Simulation summary

Calculations on ordered Cs0.5Rb0.5CoCl4 (P-1) with r2SCAN+U+rVV10 yield a volume of the unit cell of 366.2 Å³, a number of atoms in the cell of 12 and a volume per atom of 30.52 Å³.